compound  space group  theory  remark  result
VSnTe4  P2/m  LDA (VWN)  -  magnetic moment per formula unit 0.00 μB
tetragonal NbPd2Pt  I-4m2  r2SCAN  -  net moment 0.00 μB/formula unit
Chevrel-phase CuMo3S4  P-1  r2SCAN  -  net magnetisation per formula unit 0.00 μB
Hf2FeCo6  C2/m  r2SCAN  another spin order may be lower  total spin moment per formula unit 10.40 μB
trigonal Bi8Sb  P-3m1  r2SCAN+rVV10  -  magnetic moment 0.00 μB per formula unit
orthorhombic Be3TeSe2  Cmc2_1  r2SCAN+rVV10  -  magnetic moment 0.00 μB/formula unit
MoPO4·H2O  C2/c  r2SCAN  -  total magnetic moment 0.00 μB/formula unit
triclinic Li6Nb2O7  P-1  HSE06  -  total magnetic moment per formula unit 0.00 μB
FeCoGa  P-3m1  r2SCAN  -  net moment per formula unit 3.92 μB
CaSn4Te5  I4/mmm  r2SCAN+rVV10  -  total spin moment 0.00 μB per formula unit
CuMn5Te8  F-43m  r2SCAN+rVV10  -  magnetic moment per formula unit 20.00 μB
rhombohedral K2Mo3S4  R-3  r2SCAN  -  magnetic moment 0.00 μB per formula unit
tetragonal TlF  P4/nmm  r2SCAN  -  magnetic moment per formula unit 0.00 μB
trigonal TiVI6  P-31m  LDA  other calculations of this phase find no net moment  net magnetisation per formula unit 2.35 μB
monoclinic NiGa2S4  C2/m  r2SCAN+D3(BJ)  -  net moment per formula unit 0.00 μB
monoclinic PtRhCo2  P2/m  PBEsol  -  total magnetic moment 4.60 μB per formula unit
hexagonal ZnSiO3  P6_3/mmc  r2SCAN  -  total magnetic moment 0.00 μB/formula unit
trigonal Mg2SI2  P-3m1  r2SCAN+rVV10  -  net moment per formula unit 0.00 μB
cubic Ta7C8  Fm-3m  r2SCAN  -  net magnetic moment 0.00 μB per formula unit
tetragonal ScTi2Cr3  P4/mmm  PBEsol+SOC  not the ground state  magnetic moment 5.08 μB per formula unit
triclinic LiMn2Cl6  P1  r2SCAN+U  -  total magnetic moment 0.00 μB per formula unit
rhombohedral NaGaO2  R-3m  r2SCANh  -  magnetic moment 0.00 μB/formula unit
spinel CoGa2O4  -  r2SCAN+U  -  total magnetic moment 0.00 μB/formula unit
monoclinic Tl2MgHfS4  C2/c  r2SCAN+rVV10  -  total spin moment per formula unit 0.00 μB